Computed values

Q: What does hybrid DFT (HSE06) give for nickel orthovanadate in R3̄m?
A: The total magnetic moment per formula unit is 0.00 μB.